Calculated properties

We ran r2SCAN on ZrTi5Zn4 [P4/mmm] and found that its elastic constant C11 is 165 GPa, its elastic constant C12 is 86.7 GPa, its elastic constant C13 is 105 GPa, its elastic constant C33 is 146 GPa, its elastic constant C44 is 102 GPa and its elastic constant C66 is 82.7 GPa.